{"formula": "Mg2HfO4", "sg": "C2/m", "xc": "MS-B86bl", "volume of the unit cell (14 atoms) [Å³]": 181.4}
{"formula": "2H-GaSb", "xc": "GGA-PBEsol", "volume of the conventional unit cell [Å³]": 114.1, "number of atoms in the cell": 4}
{"formula": "Sr3Au11", "sg": "Immm", "xc": "r²SCAN+rVV10", "volume of the conventional unit cell (Z = 2) [Å³]": 611.8}
{"formula": "Sc2AsPO6", "sg": "R3m", "xc": "r²SCAN", "volume of the unit cell (hexagonal axes) [Å³]": 431.2, "number of formula units Z": 3}
{"formula": "LiAgS", "sg": "F-43m", "xc": "GGA-PBE", "volume of the unit cell [Å³]": 216.8, "number of formula units Z": 4}
{"formula": "PbCdSSe", "sg": "C2/m", "xc": "LDA", "cell volume V (Z = 4) [Å³]": 371.7, "volume per atom [Å³]": 23.23}
{"formula": "Li2Ag2SeS", "sg": "Pm", "xc": "r²SCAN", "unit cell volume (6 atoms) [Å³]": 113.6}
{"formula": "RbRh2Te2", "sg": "I4/mmm", "xc": "r²SCAN+rVV10", "conventional cell volume [Å³]": 256.7, "number of formula units Z": 2, "volume per atom [Å³]": 25.67}
{"formula": "NiTcO3", "sg": "R-3", "xc": "r²SCAN+U", "cell volume V (hexagonal axes) [Å³]": 313.2, "number of atoms in the cell": 30}
{"formula": "IrSi2", "sg": "I4/mcm", "xc": "PET-OMat-S (machine-learned potential)", "conventional cell volume [Å³]": 174.1, "number of atoms in the cell": 12}
{"formula": "YPd4Zn2Al", "sg": "R-3m", "xc": "r²SCAN", "cell volume V (hexagonal axes, 24 atoms) [Å³]": 383.0}
{"formula": "Pd3Fe", "sg": "Pmmn", "xc": "MACE-MPA-0 (machine-learned potential)", "unit cell volume (8 atoms) [Å³]": 118.2, "volume per atom [Å³]": 14.77}
{"formula": "TlAsH4", "sg": "C2", "xc": "PET-OMat-S (machine-learned potential)", "volume of the unit cell [Å³]": 202.3, "number of atoms in the cell": 12}
{"formula": "In2AsSb", "sg": "P3m1", "xc": "GGA-PBE", "unit cell volume [Å³]": 132.1, "number of formula units Z": 1}
{"formula": "Cd2Hg3Te5", "sg": "R3m", "xc": "Stillinger-Weber (force field)", "volume of the conventional unit cell (hexagonal axes) [Å³]": 1014, "number of formula units Z": 3}
{"formula": "WSnTe4", "sg": "Imma", "xc": "optB88-vdW", "unit-cell volume [Å³]": 808.7, "number of formula units Z": 4, "volume per atom [Å³]": 33.70}